| formula | symmetry | functional | high-frequency relative permittivity | min ω_opt(Γ) [cm⁻¹] | highest optical phonon frequency for q → 0 including the nonanalytic term [cm⁻¹] |
|---|---|---|---|---|---|
| Li₂S₄SnSr | I4̄2m | r2SCAN meta-GGA | 4.66 | 100 | 424 |